Formula  Space group  Theory  Remark  Enthalpy of mixing ΔH_mix from the R3 end members NaLiNb₂O₆ and NaLiTa₂O₆ [meV/atom]
Li1 Na1 Nb1 O6 Ta1  No. 146  GGA-PBEsol  doubtful: it includes the strain energy of another functional's geometry  1.884